Simulation summary

Task: estimate the r²SCAN result for monoclinic Ba8Ti3SiS16 (Cm).
Answer: cell volume V (Z = 2) 1582 Å³

Task: estimate the r2SCAN+rVV10 result for MnSnS4 (P2/m).
Answer: cell volume V (Z = 1) 126.3 Å³ and volume per atom 21.05 Å³

Q: What does rev-vdW-DF2 give for tetragonal Hf2NbTe2 (I4/mmm)?
A: The cell volume V is 237.3 Å³, the number of atoms in the cell is 10 and the volume per atom is 23.73 Å³.

Task: estimate the SevenNet-0 (machine-learned potential) result for monoclinic Ca4BiSb3O14 (C2/m).
Answer: cell volume V (44 atoms) 597.6 Å³